Calculated properties

According to r2SCAN+rVV10, In3Te4Br (Cm) has a magnetic moment of 0.00 μB per formula unit. According to r2SCAN, chromium carbide (Cr3C2) (Cmcm) has a total spin moment of 0.00 μB per formula unit.